Formula & Symmetry & Theory & Cell volume [Å³] & Number of formula units Z \\
\hline
intermetallic TaPt & Cmcm & EAM (force field) & 136.2 & 4 \\